The H_i defect in rhombohedral calcium cyanamide [R-3m] was studied in r2SCAN with HSE06 band edges, where its (+1/-1) thermodynamic transition level above the valence band edge equals 2.64 eV and its (+1/-1) thermodynamic transition level below the conduction band edge equals 2.18 eV. Within DD-RSH-CAM, Br on Se's site in Ga2TeSe4 [I4/m] is found to have a (+1/-1) thermodynamic transition level above the valence band edge of 1.59 eV and a (+1/-1) thermodynamic transition level below the conduction band edge of 0.70 eV. Within r2SCAN+rVV10 with HSE06 band edges, the F_Se defect in rhombohedral MgZnTeSe [R3m] (remark: further charges may be stable) is found to have a (+1/-1) thermodynamic transition level above the valence band edge of 1.55 eV and a (+1/-1) thermodynamic transition level below the conduction band edge of 0.99 eV. Within r2SCAN with HSE06 band edges, the Sc_Mg defect in cubic magnesium scandium sulfide [Fd-3m] is found to have a (+1/0) thermodynamic transition level above the valence band edge of 2.59 eV and a (+1/0) thermodynamic transition level below the conduction band edge of 0.04 eV. The Pd_Ta defect in non-crystalline Ta2O5 (mean across sites) was studied in r²SCAN (remark: the same calculation in HSE06 failed its lab check; a learned potential made the glass), where its (0/-1) thermodynamic transition level above the valence band edge equals 0.74 eV, its (-1/-2) thermodynamic transition level above the valence band edge equals 1.48 eV, its (-2/-3) thermodynamic transition level above the valence band edge equals 1.82 eV, its (-3/-4) thermodynamic transition level above the valence band edge equals 3.39 eV, its (0/-2) thermodynamic transition level above the valence band edge equals 1.11 eV and its (-1/-3) thermodynamic transition level above the valence band edge equals 1.65 eV. The Cd_i defect in rhombohedral mercury cadmium chloride (HgCd3Cl8) [R-3m] was studied in HSE (remark: further charges may be stable), where its (+2/+1) thermodynamic transition level above the valence band edge equals 2.89 eV, its (+2/+1) thermodynamic transition level below the conduction band edge equals 0.89 eV, its (+1/0) thermodynamic transition level above the valence band edge equals 3.29 eV and its (+1/0) thermodynamic transition level below the conduction band edge equals 0.49 eV. Within HSE, the O_As defect in monoclinic Zn2Ge2AsP3 [C2] (remark: further charges may be stable) is found to have a (+1/-1) thermodynamic transition level above the valence band edge of 0.84 eV and a (+1/-1) thermodynamic transition level below the conduction band edge of 0.96 eV. Zr on Y's site in YCuSe2 [P2/m] (site 1f at 0 0.5 0.5) was studied in HSE, where its (+1/0) thermodynamic transition level above the valence band edge equals 1.33 eV and its (+1/0) thermodynamic transition level below the conduction band edge equals 0.28 eV. The Al_i defect in baddeleyite (zirconia) was studied in HSE (remark: further charges may be stable), where its (+3/+1) thermodynamic transition level above the valence band edge equals 4.34 eV and its (+3/+1) thermodynamic transition level below the conduction band edge equals 0.92 eV. Interstitial H in Sn(SO3)2 [P21/c] was studied in HSE, where its (+1/-1) thermodynamic transition level above the valence band edge equals 3.04 eV and its (+1/-1) thermodynamic transition level below the conduction band edge equals 1.34 eV. Within HSE, O on F's site in ZnPdF6 [R-3] is found to have a (+1/0) thermodynamic transition level above the valence band edge of 0.57 eV and a (+1/0) thermodynamic transition level below the conduction band edge of 3.30 eV. Sm on Zr's site in c-Zr3N4 [I-43d] was studied in HSE (remark: 4f levels left out), where its (0/-1) thermodynamic transition level above the valence band edge equals 0.00 eV and its (0/-1) thermodynamic transition level below the conduction band edge equals 1.56 eV.